DFT results

crystal & space group & lab value & theory & result \\
\hline
MgS5SeZn5 & Cm & - & PET-OMAD-S (machine-learned potential) & Hill-averaged shear modulus G_H 28.59 GPa; polycrystalline Young's modulus (Hill) 75.43 GPa; Poisson's ratio ν_H in the Hill approximation 0.319; longitudinal sound velocity v_l (polycrystalline) 5.163 km/s; polycrystalline transverse sound velocity 2.662 km/s; θ_D^el 325.6 K \\
CuRu2(P2O7)2 & P-1 & - & DFT-HSE06 & calculated energy band gap 0.45 eV \\
As3Ca5 & P6_3/mcm & - & r2SCAN, for the best-conducting or the mean polarisation & ħω at interband Im ε = 1 (best-conducting or mean polarization) 0.97 eV \\
Rh4PdPt4 & I4/mmm & - & DFT-r2SCAN & unscreened Drude ħω_p 6.27 eV; minimum unscreened ħω_p over polarizations 6.16 eV; plasmonic quality factor −ε_1/ε_2 at 633 nm 0.93; solar absorptance α_s (opaque) 21 %; light transmittance τ_v of a 10 nm layer 14 %; spectral width of the indefinite-permittivity range 0.00 eV \\
hcp Ni & P6_3/mmc & Ni (Fm-3m): Debye temperature = 440 K (calorimetric, fit at T near theta/2) & MEAM (force field) & θ_D^el 487.4 K \\
Hf4InC2P & P-6m2 & - & DFT-r2SCAN & bulk modulus B 157 GPa \\
Ba2Ir3PdSn4 & P-4m2 & - & DFT-r2SCAN & volume-specific absorption cross-section σ_abs/V of a small sphere in H₂O (400–700 nm) 26 μm²/μm³; volume-specific absorption cross-section σ_abs/V of a small sphere in H₂O (700–1350 nm) 6.5 μm²/μm³ \\
Cd2SeTe & P-4m2 & - & r2SCAN+rVV10 & shear modulus 14 GPa; E-modulus 38 GPa \\